WTiSe2 (P-3m1)
functional: PBE
unit cell volume (4 atoms): 67.65 Å³
volume per atom: 16.91 Å³

CoReTi2 (Fm-3m)
functional: r2SCAN
unit cell volume: 225.8 Å³
number of atoms in the cell: 16

Mg6SnSiNF (F-43m)
functional: r2SCAN+SOC
unit cell volume: 655.8 Å³
number of formula units Z: 4
volume per atom: 16.40 Å³

Ni5GeO10B2 (Pnma)
functional: r2SCAN+U
unit cell volume: 666.0 Å³
number of formula units Z: 4

Al2In2PAs3 (Cmmm)
functional: PET-OMat-S (machine-learned potential)
unit cell volume: 331.7 Å³
number of formula units Z: 2

NiSi (P4/mmm)
functional: RPBE
unit cell volume: 23.31 Å³
number of atoms in the cell: 2

TiZrLaKO6 (I-4)
functional: MS2
unit cell volume (Z = 2): 256.9 Å³

Y2SSe2 (C2/m)
functional: PET-MAD-S 1.6 (machine-learned potential)
unit cell volume: 553.5 Å³
number of formula units Z: 4